DFT results

PET-MAD-S 1.6 (machine-learned potential) gives SnGe7Pb4 in Cm, monoclinic a volume of the unit cell (24 atoms) of 719.6 Å³.